Calculated properties

Compound & Space group & Theory & Result \\
\hline
AcScPd2Ga2 & P-3m1 & r2SCAN & plasma frequency 3.74 eV; root-mean-square Fermi velocity 4.03 ×10⁵ m/s; ρ·λ 16.2 ×10⁻¹⁶ Ω m²; smallest principal plasma frequency 3.32 eV; maximum plasma frequency 3.93 eV; resistivity–mean free path product along the best axis 15.8 ×10⁻¹⁶ Ω m² \\
BaV₆O₁₁ & Cmcm & r2SCAN+U & first moment of the normalized barium partial phonon density of states 112 cm-1; first moment of the normalized vanadium partial phonon density of states 283 cm-1; first moment of the normalized oxygen partial phonon density of states 428 cm-1 \\
Rb3KTh2Te6 & C2/m & r2SCAN+rVV10 & volume per atom 41 Å³ per atom \\
Sc₂SnSe₄ & Fd-3m & r2SCAN+rVV10 & C11 61.5 GPa; C12 52.2 GPa; C44 4.1 GPa \\